V12CrGe3 in Pmmm, No. 47 by r2SCAN meta-GGA => plasma energy ħω_p 2.35 eV, RMS Fermi velocity 1.80 ×10⁵ m/s, product of resistivity and mean free path 17.5 ×10⁻¹⁶ Ω m², minimum plasma energy ħω_p 2.29 eV, ħω_p (max) 2.44 eV, electrical resistivity times electron mean free path (ρ·λ) for transport along the best axis 17.1 ×10⁻¹⁶ Ω m²
MgIn5 in P-6m2 by r2SCAN meta-GGA => plasma energy ħω_p 8.32 eV, RMS Fermi velocity 12.3 ×10⁵ m/s, product of resistivity and mean free path 9.16 ×10⁻¹⁶ Ω m², minimum plasma energy ħω_p 7.98 eV, ħω_p (max) 8.49 eV, electrical resistivity times electron mean free path (ρ·λ) for transport along the best axis 8.94 ×10⁻¹⁶ Ω m²